Calculated properties

O7Sc2Ti2 (space group C2/m) by r2SCAN with the gap of HSE06, with independent particles => film extinction coefficient at 365 nm 0.00, film refractive index at 365 nm 2.13